DFT results

Crystal & Symmetry & Case & Theory & Result \\
\hline
CsNpCl6 & R-3m & 237Np Mössbauer spectrum & DFT (r2SCAN) & Np Mössbauer isomer shift with respect to NpAl2 -26 mm/s \\
Tm2CdGe2 & P4/mbm & - & DFT (r2SCAN) & C11 129 GPa; C12 60.3 GPa; C13 61.2 GPa; C33 144 GPa; C44 76.8 GPa; C66 61.8 GPa \\
ordered Hf0.5Ti0.5S3 & Pm & - & HSE06+D3(BJ) & calculated E_g (direct) 1.502 eV \\
Rb2LiBi & Cmcm & (001) plane strained biaxially by +2% & hybrid DFT (HSE06) & lowest optical-branch frequency at the BZ center (negative for an imaginary mode) 39.72 1/cm \\
K3P6N11 & P4_132 & C_N, Wyckoff position 8c at (0.2, 0.2, 0.2) & r2SCAN with HSE06 band edges & transition level ε(+1/0) measured from the VBM 0.53 eV; transition level ε(+1/0) measured down from the CBM 4.87 eV; transition level ε(0/−1) measured from the VBM 2.01 eV; transition level ε(0/−1) measured down from the CBM 3.38 eV \\
Ag2PdIrF8 & P-1 & - & DFT (r2SCAN) & distance to the convex hull 25 meV/atom; cohesive energy 3.44 eV per atom; mass density 6.26 g/cm³; ΔH_f (incl. SOC) -1.458 eV per atom \\
Cu2ZnSn0.75Ge0.25S4 & Pmn21 & random alloy & hybrid DFT (HSE06) & calculated band-gap energy (incl. SOC) 1.34 eV; calculated bandgap bowing coefficient b 0.11 eV \\
CrPd2 & P2_1/m & (001) plane strained biaxially by +2.4% & PET-OMat-S (machine-learned potential) & ΔE vs. the undeformed cell 7.390 meV/atom; half-trace of the in-plane stress tensor (compression negative) 2.932 GPa \\
C2H8CoN2O4Te2 & P2_1/c & at 8 GPa & B3PW91 & largest local spin magnetic moment μ_spin 2.675 μB \\
Ga7AlP8 & F-43m & - & DFT (r2SCAN) & (∂E_g/∂T)_V at 300 K -0.31 meV/K; constant-volume zero-point band-gap renormalisation -73 meV; constant-volume vibrational band-gap renormalisation at 300 K -133 meV \\
aluminum selenide (Al2Se3) & P3m1 & - & r2SCAN+rVV10 & electron DOS effective mass 0.83 m_0; CB effective density of states at 300 K 1.9e+19 cm⁻³; energy difference between the first and second conduction bands 1.09 eV; m_h 0.89 m_0; effective hole mass for density of states calculations 5.3 m_0; hole effective density of states (Nv) at 300 K 3e+20 cm⁻³ \\
ScHf3Co2 & Pmc2_1 & - & DFT (r2SCAN) & zz component of the Sc electric-field-gradient tensor in its principal axis system -0.78 ×10²¹ V/m²; (V_xx − V_yy)/V_zz at the Sc site 0.12; unsigned quadrupole coupling constant (QCC) of Sc 4.13 MHz; Sc NQR frequency ν_NQR (highest line) 0.883 MHz \\